First-principles data

1. AgAlY (P63/mmc, no. 194): OFR2 unit-cell volume (6 atoms) 126.5 Å³
2. N3NaSi2 (Cmc21, no. 36): r²SCAN unit-cell volume 253.0 Å³, number of formula units Z 4
3. NNbTa (P3m1, no. 156): r²SCAN unit-cell volume 40.51 Å³, number of formula units Z 1
4. Hf7W6O30 (P3): BLYP unit-cell volume (Z = 1) 623.1 Å³
5. chalcopyrite AGSe: SevenNet-l3i5+D3(BJ) (machine-learned potential) unit-cell volume (16 atoms) 396.2 Å³, volume per atom 24.76 Å³
6. CePuSe4Tl2 (P2/m, no. 10): r2SCAN+rVV10 unit-cell volume (Z = 1) 243.4 Å³, volume per atom 30.43 Å³
7. Mg2Zn (I4/mcm): r²SCAN unit-cell volume 232.8 Å³, number of atoms in the cell 12, volume per atom 19.40 Å³
8. RbTiBr3 (Cmcm): r2SCAN+rVV10 unit-cell volume (Z = 4) 597.0 Å³, volume per atom 29.85 Å³
9. MoSiN2 (P3m1): r²SCAN unit-cell volume 41.65 Å³, number of formula units Z 1
10. CdZn2Se3 (P3m1): PBE unit-cell volume (Z = 1) 153.5 Å³, volume per atom 25.59 Å³
11. GeSn (Fmmm, no. 69): PBE unit-cell volume 385.8 Å³, number of formula units Z 8
12. Co2In4Sc5 (Pbam, no. 55): r²SCAN unit-cell volume (Z = 2) 434.3 Å³